Calculated properties

crystal & space group & functional & remark & result \\
\hline
LuF3 & P63/m & PET-OMat-S+D3(BJ) (machine-learned potential) & - & unit cell volume (Z = 2) 98.70 Å³ \\
hcp Cd & P63/mmc & GGA-PBE & doubtful: the k-mesh, or the interpolation on it, may be too coarse & unit cell volume (2 atoms) 45.13 Å³ \\
AlPt$_2$Cu$_5$ & #12 & EAM (force field) & - & unit cell volume (16 atoms) 198.9 Å³ \\
InTi$_2$C & #160 & rMS-RPBEl & - & unit cell volume (hexagonal axes) 181.9 Å³; number of formula units Z 3 \\
Hf(CN$_2$)$_2$ & #60 & r²SCAN & - & unit cell volume (Z = 4) 452.2 Å³; volume per atom 16.15 Å³ \\
Sn$_5$S$_2$Br$_6$ & #12 & r2SCAN+rVV10 & - & unit cell volume (Z = 2) 770.4 Å³ \\
SnGe & #216 & GGA-PBE & - & unit cell volume (8 atoms) 239.0 Å³ \\
C8H6N2S6 & P21/c & r2SCAN+D3(BJ)-ATM & - & unit cell volume 597.4 Å³; number of formula units Z 2 \\
IrGe & Pnma & r²SCAN & - & unit cell volume 125.0 Å³; number of formula units Z 4; volume per atom 15.63 Å³ \\
ZnTi$_2$Mo & #123 & WC & - & unit cell volume 61.10 Å³; number of formula units Z 1; volume per atom 15.28 Å³ \\
Sr$_3$OI$_3$Br & #2 & r2SCAN+rVV10 & - & unit cell volume 521.4 Å³; number of formula units Z 2 \\
Hf$_2$MnIr$_2$NiAl$_2$ & #115 & vdW-DF3-opt1 & - & unit cell volume (Z = 1) 116.7 Å³; volume per atom 14.59 Å³ \\
CaSc$_2$O$_4$ & #227 & r²SCAN & - & unit cell volume 745.4 Å³; number of formula units Z 8; volume per atom 13.31 Å³ \\
Sn$_4$SeS$_3$ & #221 & GGA-PBEsol & - & unit cell volume 194.3 Å³; number of formula units Z 1 \\
Nb$_3$MoRu$_2$ & #65 & r²SCAN & - & unit cell volume (Z = 2) 192.4 Å³ \\
TaRh$_3$Co$_3$Al & #38 & MACE-MPA-0 (machine-learned potential) & - & unit cell volume 214.0 Å³; number of atoms in the cell 16; volume per atom 13.38 Å³ \\